HSE06 predicts that Ba1 Cd1 Ir2 in R-3m (remark: without LO-TO splitting) has a maximum zone-center phonon frequency (no LO-TO splitting) of 220 cm^-1.

PBEsol predicts that Al1 Cu1 Ti2 in P4/mmm (remark: without LO-TO splitting) has a maximum zone-center phonon frequency (no LO-TO splitting) of 368 cm^-1.